{"compound": "tetragonal Rb10Te4Se", "space_group": "#87", "method": "r2SCAN+rVV10", "volume of the unit cell [Å³]": 1468, "number of formula units Z": 2, "volume per atom [Å³]": 48.95}
{"compound": "hexagonal TaNbC2", "space_group": "#187", "method": "PBEsol", "cell volume [Å³]": 51.57, "number of formula units Z": 1, "volume per atom [Å³]": 12.89}
{"compound": "monoclinic SnGeSeTe", "space_group": "#11", "method": "rVV10", "unit-cell volume (8 atoms) [Å³]": 239.5}
{"compound": "K3PmDy2Se6", "space_group": "C2/m", "method": "r2SCAN+rVV10", "volume of the conventional unit cell [Å³]": 694.3, "number of atoms in the cell": 24, "volume per atom [Å³]": 28.93}
{"compound": "hexagonal MoSeTe", "space_group": "#187", "method": "SevenNet-0+D3(BJ) (machine-learned potential)", "volume of the unit cell [Å³]": 132.9, "number of atoms in the cell": 6}
{"compound": "tetragonal Fe3Ni2", "space_group": "#123", "method": "SevenNet-0 (machine-learned potential)", "unit cell volume (Z = 2) [Å³]": 114.1, "volume per atom [Å³]": 11.41}
{"compound": "trigonal NiCuSn2", "space_group": "#164", "method": "r2SCAN", "unit-cell volume (Z = 1) [Å³]": 70.84, "volume per atom [Å³]": 17.71}
{"compound": "orthorhombic Fe2PtPdNi4", "space_group": "#47", "method": "PBEsol", "unit cell volume (8 atoms) [Å³]": 94.93}
{"compound": "hexagonal Co5Cu", "space_group": "#187", "method": "PBEsol", "unit cell volume [Å³]": 63.00, "number of formula units Z": 1}
{"compound": "monoclinic Sr2PuRuO6", "space_group": "#14", "method": "r2SCAN+U", "unit-cell volume [Å³]": 278.2, "number of formula units Z": 2}
{"compound": "rhombohedral CdAl2SiO6", "space_group": "#146", "method": "r2SCAN", "cell volume V (hexagonal axes) [Å³]": 565.4, "number of atoms in the cell": 60}
{"compound": "TiPtNiGa", "space_group": "F-43m", "method": "LAK", "cell volume V (16 atoms) [Å³]": 230.6, "volume per atom [Å³]": 14.41}
{"compound": "Cd5ZnSSe5", "space_group": "R3", "method": "r2SCAN+rVV10", "volume of the unit cell (hexagonal axes, Z = 3) [Å³]": 962.8, "volume per atom [Å³]": 26.74}
{"compound": "trigonal Rb2PdC2", "space_group": "#164", "method": "PBE", "cell volume V [Å³]": 138.2, "number of atoms in the cell": 5}
{"compound": "tetragonal LaPt2Ge2", "space_group": "#139", "method": "LDA", "unit-cell volume (Z = 2) [Å³]": 187.9}
{"compound": "TmFeGe3", "space_group": "Pm-3m", "method": "PBE", "unit cell volume [Å³]": 250.7, "number of atoms in the cell": 15}
{"compound": "monoclinic SnGeSi4", "space_group": "#8", "method": "PBEsol", "unit-cell volume [Å³]": 270.7, "number of atoms in the cell": 12}
{"compound": "monoclinic HfSn3S4Se2Te2", "space_group": "#8", "method": "r2SCAN+D3(BJ)", "volume of the conventional unit cell [Å³]": 632.5, "number of formula units Z": 2, "volume per atom [Å³]": 26.36}
{"compound": "elpasolite Cs2KAlF6", "space_group": "#225", "method": "r2SCAN+rVV10", "unit cell volume (40 atoms) [Å³]": 680.4}
{"compound": "tetragonal CdNbPt2", "space_group": "#123", "method": "TPSS", "cell volume [Å³]": 67.01, "number of formula units Z": 1, "volume per atom [Å³]": 16.75}
{"compound": "cubic CaRuO3", "space_group": "#221", "method": "PET-OMat-S (machine-learned potential)", "remark": "not the ground state", "unit cell volume (5 atoms) [Å³]": 60.02}
{"compound": "tetragonal Au2CdSiSe4", "space_group": "#82", "method": "MACE-MPA-0 (machine-learned potential)", "unit cell volume (16 atoms) [Å³]": 419.1, "volume per atom [Å³]": 26.19}
{"compound": "orthorhombic AgSbSn", "space_group": "#38", "method": "r2SCAN", "unit cell volume [Å³]": 146.7, "number of atoms in the cell": 6}
{"compound": "LiCu2P2", "space_group": "I4/mmm", "method": "PBE", "conventional cell volume [Å³]": 144.9, "number of atoms in the cell": 10}